Sr$_3$Pd$_5$Al$_6$ in #59 by r2SCAN -> DOS at the Fermi level 0.48 per eV per atom
Sc$_2$RuSi$_2$ in #12 by r2SCAN -> DOS at the Fermi level 0.55 per eV per atom